Cs2GeF2Cl4 [#139], under an applied pressure of 2 GPa
functional: PBEsol
static dielectric constant ε_0: 5.7

KIrS2 [#164]
functional: r2SCAN+D3(BJ)
static dielectric constant ε_0: 9.3

K3(B12H12)Br [#166]
functional: r²SCAN
static dielectric constant ε_0: 7.2

CuMgInTe3 [#20]
functional: r²SCAN
static dielectric constant ε_0: 10.9

CsBa2O6At [#148], using the RbBa2O6At cell parameters
functional: r²SCAN
static dielectric constant ε_0: 12.0

Na2CuGaF6 [C2/m], on the lattice of Ag2CuGaF6
functional: PBEsol+D3(BJ)
static dielectric constant ε_0: 6.2

Ba3TeS2 [P-3m1]
functional: r2SCAN and r2SCAN+rVV10
static dielectric constant ε_0: 12.5

SrGeF6 [Fm-3m], +2.4% biaxial strain in the (111) plane, other dimensions held
functional: r²SCAN
static dielectric constant ε_0: 4.6

wurtz-stannite Li2CdGeS4
functional: r²SCAN
static dielectric constant ε_0: 7.5

RbClF2 [#12]
functional: r²SCAN
static dielectric constant ε_0: 5.3

ordered Ba0.5Sr0.5F2 [#141]
functional: r²SCAN
static dielectric constant ε_0: 7.3

Sr2PtIrO6 [#12]
functional: r2SCAN and HSE06
static dielectric constant ε_0: 19.9

Pb2Cu(OH)4Cl2 [P4mm]
functional: r2SCAN+rVV10 and HSE06
static dielectric constant ε_0: 13.3

cadmium telluride [#181]
functional: r2SCAN and r2SCAN+rVV10
static dielectric constant ε_0: 17.7
lab value: CdTe (zincblende, F-43m): static permittivity 10.2 (300 K)

BeAgVO4 [#82]
functional: r2SCAN+D3(BJ)
static dielectric constant ε_0: 8.1

Na2LiSbS4 [P-42m]
functional: PBEsol
static dielectric constant ε_0: 3.7

Fe5NbO10 [#2]
functional: r2SCAN+U, with HSE06's ε∞
static dielectric constant ε_0: 35.3

CdAlAsSe [R3m]
functional: PBEsol
remark: doubtful
static dielectric constant ε_0: 11.5

NiAsO4 [#109]
functional: r2SCAN+U and HSE06
static dielectric constant ε_0: 21.1

Ca5SnTe6 [C2/m]
functional: r2SCAN and r2SCAN+rVV10
static dielectric constant ε_0: 16.8

DySCl [#14]
functional: r²SCAN
static dielectric constant ε_0: 10.6

ordered SrMgSe0.5S1.5 [#25]
functional: r²SCAN
static dielectric constant ε_0: 13.7

MoOF [#156]
functional: r2SCAN+U+rVV10 and HSE06
static dielectric constant ε_0: 7.8

vacancy-ordered double perovskite rubidium hexachlorotitanate [#225]
functional: r²SCAN
static dielectric constant ε_0: 6.9

strontium gallium tantalate [#87]
functional: r²SCAN
static dielectric constant ε_0: 26.4
lab value: Sr(Ga0.5Ta0.5)O3 (alloy, cubic): static permittivity 26.9